Simulation summary

formula  symmetry  case  theory  remark  result
In3Al2NAs4  R3m  -  PET-OMAD-S (machine-learned potential)  -  V/N 23 Å³/atom
Ti4VZn  C2/m  -  r²SCAN  -  second-order elastic constant C46 11.9 GPa
Na2PbThSe4  P2/m, #10  -  r2SCAN+rVV10  -  computed min. direct gap 2.04 eV; computed E_gap with SO coupling 1.75 eV
La2Cu2O2TeS  P4mm  Zr on La's site, site 1b at 0.5 0.5 0.27  r2SCAN with HSE06 band edges  further charges may be stable  E(+/0) - E_VBM 1.68 eV; E_CBM - E(+/0) 0.62 eV